## TiTaN (P3m1, No. 156)
PBEsol results
cell volume V (Z = 1): 37.77 Å³

## Hf6N5 (C2/m, No. 12)
r2SCAN results
cell volume V: 277.0 Å³
number of atoms in the cell: 22

## ordered Cs0.5Rb0.5O (Imm2, No. 44)
PBE results
cell volume V (8 atoms): 202.2 Å³
volume per atom: 25.27 Å³

## OsAl2 (I4/mmm)
LDA results
cell volume V (6 atoms): 80.95 Å³